DFT results

* LiSn$_2$Te$_3$ (space group Immm), pair: Li Sn: PET-MAD, in a cluster expansion on structures that the potential relaxed and DFT didn't (remark: not scaled to DFT) fractional antisite occupancy at 1000 K from a cluster expansion fitted to a machine-learning interatomic potential and scaled to DFT 66.7 %, chemical ordering energy from a cluster expansion fitted to a machine-learning potential and rescaled to DFT 5 meV/atom